DFT results

crystal; space group; functional; result
BaSbBiO6; P312; AM05; cell volume V (Z = 1) 155.2 Å³
dipotassium tritelluride; #62; r2SCAN+rVV10; cell volume V (Z = 4) 736.0 Å³
Al7 N1 Sb6; #119; MS0; unit-cell volume (28 atoms) 723.0 Å³
Br1 Mo1 Te4; #2; r2SCAN+rVV10; "volume of the conventional unit cell (12 atoms) 366.5 Å³; volume per atom 30.54 Å³"